| Compound | Symmetry | System | Theory | Lowest zone-centre optic mode frequency (negative when imaginary) [1/cm] |
|---|---|---|---|---|
| Al₃GaAs₃Sb | Pmm2 | - | DFT (PBEsol) | 58.39 |
| ScSbS₂ | P1 | on the lattice of ScBiS2 | r2SCAN meta-GGA | 48.69 |
| ordered In₀.₅Al₀.₅Se | C2/m | - | r2SCAN meta-GGA | 28.78 |
| SeOF2 | P1 | - | PET-OMat-S+D3(BJ) (machine-learned potential) | 93.68 |
| Mo₂ZrHf₃N₆ | P6̄m2 | - | MACE-MPA-0 (machine-learned potential) | 56.77 |
| AuY | P6₃/mmc | - | MACE-MPA-0 (machine-learned potential) | 61.46 |
| Ga2AlNSb2 | I-4m2 | - | r2SCAN meta-GGA | -231.0 |
| NaAgAl2S4 | I-4 | -1% biaxial strain in the (001) plane | DFT (PBEsol) | 55.26 |